Computed values

We ran r2SCAN+U on triclinic W2Mn2LaSr3O12 (P1) and found that its CV at 50 K is 84 J/(mol K), its CV at 100 K is 202 J/(mol K), its CV at 200 K is 340 J/(mol K), its CV at 298 K is 406 J/(mol K), its CV at 600 K is 470 J/(mol K) and its CV at 1000 K is 488 J/(mol K).
We ran r2SCAN meta-GGA on trigonal Ni2MgCeAs2 (P-3m1) and found that its energy above the convex hull is 23 meV atom⁻¹, its cohesive energy of the solid is 4.29 eV per atom, its total density of states (TDOS) at EF is 0.65 per eV per atom, its bare electronic specific heat coefficient γ is 9.24 mJ/(mol K²) and its D_calc is 7.09 g cm⁻³.
We ran r2SCAN meta-GGA on orthorhombic AmLiCsO3 (Cmcm) and found that its energy above the convex hull is 0.0 meV atom⁻¹, its cohesive energy of the solid is 4.60 eV per atom, its total density of states (TDOS) at EF is 0.30 per eV per atom, its bare electronic specific heat coefficient γ is 4.26 mJ/(mol K²), its D_calc is 6.96 g cm⁻³ and its energy of formation including the spin-orbit interaction is -2.488 eV per atom.
When tetragonal Pt2PdTa3 (P4/mmm) is calculated with PBEsol+DMFT, the coefficient of the T-linear term in the electronic heat capacity is 9.192 mJ/(mol K²).
We ran r2SCAN meta-GGA on cubic NiAsSe (P213) and found that its CV at 50 K is 15.9 J/(mol K), its CV at 100 K is 44.4 J/(mol K), its CV at 200 K is 64.8 J/(mol K), its CV at 298 K is 69.9 J/(mol K), its CV at 600 K is 73.5 J/(mol K) and its CV at 1000 K is 74.4 J/(mol K).
We ran PBEsol+DMFT on rhombohedral NiCo2Fe (R3m) and found that its coefficient of the T-linear term in the electronic heat capacity is 58.08 mJ/(mol K²).
When tetragonal PaMnGe2O8 (I-4m2) is calculated with r2SCAN+U, the energy above the convex hull is 160 meV atom⁻¹, the total density of states (TDOS) at EF is 0.05 per eV per atom, the bare electronic specific heat coefficient γ is 1.3 mJ/(mol K²), the D_calc is 6.33 g cm⁻³ and the energy of formation including the spin-orbit interaction is -2.384 eV per atom.
We ran r2SCAN+rVV10 on orthorhombic SnCa2S4 (Cmmm) and found that its CV at 50 K is 34.3 J/(mol K), its CV at 100 K is 91.0 J/(mol K), its CV at 200 K is 144.2 J/(mol K), its CV at 298 K is 159.6 J/(mol K), its CV at 600 K is 170.8 J/(mol K) and its CV at 1000 K is 172.9 J/(mol K).
We ran PBEsol+DMFT on the (100) surface of NbCoP (Pnma) (6.1 Å film) and found that its coefficient of the T-linear term in the electronic heat capacity is 4.668 mJ/(mol K²).
We ran r2SCAN+rVV10 on In2O3-HfO2 glass (molar ratio 85.2:14.8) (remark: a learned potential made the glass) and found that its phonon entropy at 300 K is 2.71 k_B per atom and its vibrational zero-point energy is 60.1 meV atom⁻¹.
We ran r2SCAN+rVV10 on monoclinic In3BiS6 (P21/m) and found that its CV at 50 K is 78 J/(mol K), its CV at 100 K is 148 J/(mol K), its CV at 200 K is 212 J/(mol K), its CV at 298 K is 231 J/(mol K), its CV at 600 K is 245 J/(mol K) and its CV at 1000 K is 248 J/(mol K).
When tetragonal Cu4MgSb2 (P42/mnm) is calculated with r2SCAN meta-GGA, the energy above the convex hull is 121 meV atom⁻¹, the cohesive energy of the solid is 3.22 eV per atom, the total density of states (TDOS) at EF is 0.21 per eV per atom, the bare electronic specific heat coefficient γ is 3.50 mJ/(mol K²), the D_calc is 7.06 g cm⁻³ and the energy of formation including the spin-orbit interaction is -0.021 eV per atom.